When KCe2CuS5 (I4/mcm) is calculated with r2SCAN shifted to the HSE06 gap, the n(0) is 3.57, the ε∞ is 12.8, the index of refraction at 589 nm is 2.50, the birefringence in the long-wavelength limit is 0.112, the birefringence (λ = 589 nm) is 0.310 and the absorption threshold for vertical transitions at α = 1 μm⁻¹ is 1.02 eV. We ran DFT-r2SCAN on orthorhombic CaMg4Ag(101) (Pmma) (outermost layer half a plane of Mg, subsurface Ca) and found that its direction-averaged surface stress (tensile positive) is 0.3 N/m. When orthorhombic Ta7PtB8 (Pmmm) is calculated with DFT-r2SCAN, the modulus of elasticity in shear is 206 GPa and the elastic modulus is 502 GPa. When lanthanum substituting for barium (La_Ba) in orthorhombic BaCuScS3 (Cmcm) is calculated with DFT-HSE06, the (+1/0) thermodynamic transition level above the valence band edge is 1.74 eV and the (+1/0) thermodynamic transition level below the conduction band edge is 0.03 eV. Experimentally, CdPo (F-43m) has a density of 7.2 g/cm³ (sphalerite). When cubic CdPo (F-43m) is calculated with HSE06+D3, the calculated direct gap Eg^dir is 0.27 eV, the calculated band gap including spin-orbit coupling is 0.00 eV, the mass density is 7.34 g cm⁻³ and the energy above the convex hull of competing phases is -139 meV per atom. We ran DFT-r2SCAN on tetragonal Ca2YInO (P4/mmm) and found that its mean atomic volume is 22.3 Å^3/atom. When monoclinic Au2CdSiS3Se (Cm) is calculated with DFT-HSE06, the formation energy is -0.37 eV atom⁻¹. We ran SevenNet-l3i5 (machine-learned potential) on hexagonal NbNi6Al (P-6m2) and found that its lowest zone-center optical phonon frequency (negative if imaginary) is 117.1 cm⁻¹. When NiPtAg4Cu10 (Pm) is calculated with DFT-r2SCAN, the electronic density of states near the Fermi level (within about 0.4 eV) is 0.371 states/eV per atom. When ZrSnS3 (P21/m) is calculated with r2SCAN+rVV10, the principal component of the electric field gradient at the zirconium site is 3.48 ×10²¹ V/m², the EFG asymmetry (Zr) is 0.32, the magnitude of e²qQ/h at the Zr site is 14.8 MHz, the Zr NQR frequency ν_NQR (highest line) is 4.36 MHz, the principal component of the electric field gradient at the tin site is 11.2 ×10²¹ V/m² and the EFG asymmetry (Sn) is 0.80. When hexagonal SrPdSb (P-6m2) is calculated with SCAN, the calculated band gap is 0.00 eV. We ran DFT-r2SCAN on the 193Ir Mössbauer spectrum of orthorhombic HfIrZn (Cmcm) and found that its Ir isomer shift relative to Ir metal is 1.50 mm/s. We ran DFT-r2SCAN on cubic Ti2Rh6B (Fm-3m) and found that its Tc assuming an effective Coulomb repulsion μ* of 0.10 is 0.15 K and its Tc assuming an effective Coulomb repulsion μ* of 0.16 is 0.00 K. We ran r2SCAN with HSE06 band edges on ZrSi2 on Si(110), with segregated Te (remark: this method failed its lab check) and found that its barrier height ΦBn is 0.40 eV and its barrier height ΦBp is 0.72 eV. We ran r2SCAN+rVV10 with HSE06 band edges on the CdTe(110)/cubic GaN(110) heterojunction and found that its barrier height for holes going from CdTe to GaN is 1.03 eV and its barrier height for electrons going from GaN to CdTe is -0.68 eV. We ran r2SCAN+rVV10 on the (001) surface of Ta3W4GeSi13 (C2) and found that its surface energy is 2.40 J m-2. When B2 ScIr(111) (outermost layer half a plane of Ir, subsurface Sc) is calculated with DFT-r2SCAN, the outward displacement of the outermost Ir atoms relative to the slab centre is -0.42 Å. When tetragonal CaZn4 (I4/mmm) is calculated with DFT-r2SCAN, the ρ(300 K) is 12.0 μΩ-cm. We ran r2SCAN+rVV10 on monoclinic La4Bi2PTe (P2/m) and found that its La 5d PDOS at EF (states/eV/La atom) is 0.45, its La 4f PDOS at EF (states/eV/La atom) is 0.071, its Bi 6s PDOS at EF (states/eV/Bi atom) is 0.001, its Bi 6p PDOS at EF (states/eV/Bi atom) is 0.092, its P 3p PDOS at EF (states/eV/P atom) is 0.059 and its Te 5s PDOS at EF (states/eV/Te atom) is 0.003. We ran r2SCAN+rVV10 on trigonal Sr2Bi2Te5 (P-3m1) (at T = 300 K) and found that its lattice component of thermal conductivity (κl) is 1.7 W/m-K, its isotope-pure lattice thermal conductivity (LTC) is 1.7 W/m-K, its lattice thermal conductivity κL for 100 nm grains is 1.3 W/m-K, its lattice thermal diffusivity αL is 1.5 mm²/s, its volumetric heat capacity at constant volume is 1.13 MJ/(m³ K) and its heat-capacity-weighted anharmonic linewidth-to-frequency ratio in percent is 1.7. We ran DFT-r2SCAN on Y8Pd2Pt (C2/m) and found that its mean atomic volume is 26.5 Å^3/atom. We ran r2SCAN+U on monoclinic Mn2Si2O7 (C2/m) and found that its E_hull is 56 meV per atom and its mass density is 3.78 g cm⁻³. We ran r2SCAN+rVV10 on Sn3Ge2Si3 (P3m1) and found that its calculated band gap is 0.00 eV. We ran DFT-r2SCAN on orthorhombic PdRh2Te2 (Ibam) and found that its tellurium 5p occupation number per atom is 3.9 and its mean energy of the filled tellurium 5p states measured from the Fermi level is -4.79 eV.